Computed values

When intermetallic HfMnPdRh in No. 216 is calculated with OFR2, the unit cell volume (Z = 4) is 251.2 Å³ and the volume per atom is 15.70 Å³.
We ran DFT-PBEsol on scandium gallium aluminum nitride (ScGaAlN3) in No. 156 and found that its unit cell volume (Z = 1) is 57.92 Å³.
We ran r²SCAN+rVV10 on C8H7FO2 in P21/c and found that its unit cell volume is 666.7 Å³, its number of formula units Z is 4 and its volume per atom is 9.260 Å³.
When intermetallic Au2AgIn in No. 123 is calculated with PET-OMAD-S (machine-learned potential), the unit cell volume is 71.51 Å³ and the number of atoms in the cell is 4.
When ordered AlAs0.75P0.25 in No. 215 is calculated with PET-OMat-S+D3(BJ) (machine-learned potential), the unit cell volume is 176.8 Å³ and the number of atoms in the cell is 8.
When Hf3Ti5Zn2 in Amm2 is calculated with DFT-PBEsol, the unit cell volume is 349.3 Å³ and the number of atoms in the cell is 20.
When AgH3OZn2 in No. 123 is calculated with MACE-MPA-0 (machine-learned potential), the unit cell volume (7 atoms) is 82.00 Å³.
We ran r²SCAN+rVV10 on intermetallic Au4Sn in No. 12 and found that its unit cell volume is 182.7 Å³ and its number of formula units Z is 2.
We ran PET-OMAD-S (machine-learned potential) on intermetallic W3Nb in No. 10 and found that its unit cell volume is 64.39 Å³, its number of atoms in the cell is 4 and its volume per atom is 16.10 Å³.
We ran r²SCAN+D3(BJ) on O5SeU in No. 11 and found that its unit cell volume is 210.8 Å³ and its number of formula units Z is 2.
When intermetallic Nb6AlSn in No. 200 is calculated with DFT-r2SCAN, the unit cell volume (8 atoms) is 144.3 Å³.
When intermetallic VWSn2 in No. 107 is calculated with DFT-r2SCAN, the unit cell volume (8 atoms) is 158.1 Å³.
When NaScZrO4 in Pmc21 is calculated with DFT-r2SCAN, the unit cell volume (Z = 4) is 341.0 Å³.
When gallium scandium nitride (GaSc2N3) in No. 71 is calculated with MACE-MPA-0 (machine-learned potential), the unit cell volume (12 atoms) is 130.3 Å³.
We ran DFT-r2SCAN on cerium rhodium silicide (CeRhSi2) in No. 63 and found that its unit cell volume is 296.3 Å³, its number of formula units Z is 4 and its volume per atom is 18.52 Å³.
When GeSi2Sn3 in No. 21 is calculated with DFT-PBEsol (remark: doubtful: it relaxed to a cell whose proportions differ from the given one's by over 8%), the unit cell volume (24 atoms) is 658.4 Å³ and the volume per atom is 27.43 Å³.
We ran DFT-r2SCAN on Sc5Hf5Si6 in Amm2 and found that its unit cell volume is 595.8 Å³ and its number of formula units Z is 2.
When GeO8SiSnZr in No. 44 is calculated with DFT (LDA), the unit cell volume (24 atoms) is 245.8 Å³.
We ran r²SCAN+D4 on CuScCl4 in Pc and found that its unit cell volume (12 atoms) is 278.3 Å³.
When PdAs2 in Pa-3 is calculated with DFT-r2SCAN, the unit cell volume (12 atoms) is 219.1 Å³.
When CaV2O4 in I41/a is calculated with r²SCAN+U, the unit cell volume (28 atoms) is 327.0 Å³ and the volume per atom is 11.68 Å³.
When KNaAl2Te2Se2 in C2/c is calculated with r²SCAN+rVV10, the unit cell volume is 1947 Å³ and the number of formula units Z is 8.
We ran DFT-r2SCAN on CaCuGe2O6 in No. 14 and found that its unit cell volume (Z = 4) is 469.6 Å³.
We ran DFT-r2SCAN on Li3Zn2SbO6 in C2/m and found that its unit cell volume (24 atoms) is 230.9 Å³ and its volume per atom is 9.620 Å³.